| Crystal | Symmetry | Theory | Result |
|---|---|---|---|
| RhNiMg2 | P4/mmm | optB86b-vdW | unit cell volume (Z = 1) 57.36 Å³ |
| WTi3SSe7 | P3m1 | rev-vdW-DF2 | unit cell volume 254.3 Å³; number of atoms in the cell 12; volume per atom 21.19 Å³ |
| Cd2SnO4 | C2/m | r2SCAN+D3(BJ)-ATM | unit cell volume (14 atoms) 184.5 Å³; volume per atom 13.18 Å³ |
| SiC | R-3m | vdW-DF-C09 | unit cell volume (hexagonal axes, Z = 12) 264.8 Å³ |